formula, symmetry, functional, VB1–VB2 splitting [eV]
C24H26Br2Si2, "P-1, #2", r2SCAN+rVV10, 0.81
ScGa7N8, Cm, DFT-r2SCAN, 0.00
SrCaZnSbAs, "Cmc2_1, #36", r2SCAN+rVV10, 0.14
Ta2OTe4Br10, "P-1, #2", r2SCAN+rVV10, 0.17
Li4As2O7, P-1, DFT-r2SCAN, 0.00
Cs3As2Cl9, "P-3m1, #164", r2SCAN+rVV10, 1.19
Rb2HgB9Se9, P-1, DFT-r2SCAN, 0.06
cubic strontium difluoride, -, DFT-r2SCAN, 0.00